First-principles data

Calculations on monoclinic Sr₂CeThN₄ (P2/m) with r2SCAN meta-GGA yield an energy above the convex hull of 5 meV atom⁻¹, an atomization energy per atom of 5.54 eV/atom, a volumetric mass density of 7.06 g/cc and a formation energy per atom including spin-orbit coupling of -1.466 eV/atom.